{"compound": "Cs₂NaTlF₆", "space_group": "Fm-3m", "system": "point defect Si_Tl, site fraction 1/4", "method": "DFT (r2SCAN)", "unit-cell edge length a [Å]": 8.979, "mean dopant-site bond length (CN = 6) [Å]": 1.706, "relative change in volume per atom [%]": -0.426}
{"compound": "Y3RuSn3Ge2", "space_group": "P-62m", "method": "optB88-vdW", "volume [Å³ per atom]": 23.4}
{"compound": "BaV₂O₂F₈", "space_group": "P-1", "method": "r²SCAN+rVV10", "electron DOS effective mass [m0]": 11, "300 K effective density of conduction-band states N_C [cm⁻³]": 9e+20, "energy distance from the lowest conduction band to the next [eV]": 0.00, "m_h [m0]": 8.9, "valence band DOS mass [m0]": 13, "effective valence band density of states (300 K) [cm⁻³]": 1.2e+21}
{"compound": "Cs₃Tl₂Cl₉", "space_group": "R-3c", "method": "r²SCAN+rVV10", "specific heat at constant volume at 298 K [J g⁻¹ K⁻¹]": 0.299}
{"compound": "C₁₄H₁₄O₃", "space_group": "P-1", "method": "r²SCAN+rVV10", "formation energy [eV/atom]": -0.19}
{"compound": "thortveitite-type Mg2As2O7", "space_group": "C2/m", "system": "electrons", "method": "HSE06 + spin-orbit coupling", "thermoelectric power at 300 K and a carrier density of 1e+18 cm⁻³ [μV K⁻¹]": -380, "thermoelectric power at 300 K and a carrier density of 1e+19 cm⁻³ [μV K⁻¹]": -191, "thermoelectric power at 300 K and a carrier density of 1e+20 cm⁻³ [μV K⁻¹]": -58}
{"compound": "hulsite (Fe₃O₂(BO₃))", "method": "r²SCAN+U", "net magnetization [μ_B/atom]": 0.00}
{"compound": "Y₃AlN", "space_group": "Pm-3m", "method": "DFT (r2SCAN)", "volume [Å³ per atom]": 21.7}
{"compound": "CaCo₃Si₂", "space_group": "P6/mmm", "method": "DFT (r2SCAN)", "unscreened intraband plasma energy [eV]": 4.02, "lowest volume plasmon energy E_p [eV]": 18.27, "−ε_1/ε_2 at 633 nm": 0.42, "fraction of incident sunlight absorbed by an opaque specimen [%]": 41, "T_lum (film thickness 10 nm) [%]": 37, "interband ε_2 averaged over 800–2500 nm": 36}
{"compound": "CuCr₄GeS₈", "space_group": "F-43m", "method": "DFT (r2SCAN)", "one-dimensional rms displacement of Cu atoms at 0 K [Å]": 0.048, "one-dimensional rms displacement of Cr atoms at 0 K [Å]": 0.041, "one-dimensional rms displacement of Ge atoms at 0 K [Å]": 0.041, "one-dimensional rms displacement of S atoms at 0 K [Å]": 0.048}
{"compound": "Ca₆N₂Se₃", "space_group": "R-3c", "method": "DFT (r2SCAN)", "high-frequency dielectric constant": 5.38, "ionic dielectric constant": 9.31, "refraction index": 2.32, "n_max − n_min": 0.009, "reflectivity below the band gap": 0.158, "electronic polarizability [Å³ per formula unit]": 34.0}
{"compound": "Ba₃GeO₅", "space_group": "I4/mcm", "method": "DFT (r2SCAN)", "occupation n_2p per O atom": 5.2, "mean energy of the filled oxygen 2p states measured from the valence band edge [eV]": -2.44}